Calculated properties

| Formula | Symmetry | System | lab value | Functional | Remark | Formation energy per atom [eV/atom] |
|---|---|---|---|---|---|---|
| SnBiSe3 | R-3 | - | - | rVV10 | - | -0.31 |
| La5Mn2B6 | R-3m | - | - | DFT (r2SCAN) | - | -0.37 |
| Ag4HfF10 | I4/m | - | - | DFT (r2SCAN) | - | -2.17 |
| TlCuAlF6 | C2 | - | - | DFT (r2SCAN) | - | -2.74 |
| LiThSb2 | P4/nmm | - | - | optB86b-vdW | - | -0.78 |
| Co3In2O8 | C2/m | - | - | r²SCAN+U | - | -1.40 |
| KNaNb2O6 | Pmma | superlattice, 2/2 stacking | - | DFT (PBEsol) | - | -2.58 |
| zinc-blende ZnPo | - | - | - | HSE06+D3 | - | -0.27 |
| Rb2BaPuO5 | Immm | - | - | r²SCAN+U | - | -2.53 |
| Sc2CuO4 | I4/mmm | - | - | hybrid DFT (HSE06) | doubtful: it includes the strain energy of another functional's geometry | -2.63 |
| Cs2SiP2 | Ibam | - | - | DFT (r2SCAN) | - | -0.63 |
| In2Ga4SeS5 | Cm | - | - | DFT (LDA) | doubtful: it includes the strain energy of another functional's geometry | -0.63 |
| Rb3TeO3F3 | R3 | - | - | DFT (LDA) | doubtful: it includes the strain energy of another functional's geometry | -2.23 |
| P2O3 | P21 | - | P2O3 (P21/m): formation enthalpy = -1.6998 eV/atom (298 K) | r²SCAN+rVV10 | - | -1.65 |
| Nb2Ge | P4/nmm | - | - | DFT (PBEsol) | - | -0.42 |
| Tl6Mg5PdO16 | P2/m | - | - | r²SCANh | - | -1.51 |
| Pb2Sn2O7 | Fd-3m | - | - | r²SCAN+rVV10 | - | -1.51 |
| BiCu2InTe4 | Pnma | - | - | r²SCAN+rVV10 | - | -0.23 |
| Cr2SiO4 | Fddd | - | - | B3LYP | - | -2.47 |
| InCrMo2O6 | R3 | - | - | r²SCAN+U | - | -2.01 |
| Lu2Te4O11 | C2/c | - | - | DFT (r2SCAN) | - | -1.97 |
| C6H8GdNO9S | P-1 | - | - | r²SCAN+rVV10 | - | -1.11 |
| Sn3Ge2Si3 | P3m1 | - | - | hybrid DFT (HSE06) | doubtful: it includes the strain energy of another functional's geometry | 0.19 |
| Al5P4As | R3m | - | - | DFT (r2SCAN) | - | -0.72 |